DFT results

Compound; Symmetry; System; Functional; Remark; Energy relative to the ferromagnetically initialized state [meV per Co atom]
Co5Si; Cmmm; spin-restricted; DFT (r2SCAN); doubtful: it includes the strain energy of another functional's geometry; 233.3